Calculated properties

1. CsLuO2 (P63/mmc, No. 194): r2SCAN+rVV10 cell volume 140.0 Å³, number of atoms in the cell 8